Formula & Space group & System & Functional & Remark & Result \\
\hline
Pm-3m TiRu(110) on Fd-3m Ge(100) & - & - & r2SCAN+rVV10 with HSE06 band edges & this method failed a lab check: a barrier's change between two metals on one substrate & electron barrier 0.612 eV; hole barrier 0.0592 eV \\
Ca2Nb2O7 & P21 & at 600 K & r²SCAN & - & lattice thermal conductivity 1.8 W/(m K); isotopically pure lattice thermal conductivity 1.8 W/(m K); lattice thermal conductivity in 100 nm grains 1.7 W/(m K); lattice thermal diffusivity 0.58 mm²/s; isochoric heat capacity 3.02 MJ/(m³ K); heat capacity weighted anharmonic linewidth percent of frequency 6.5 \\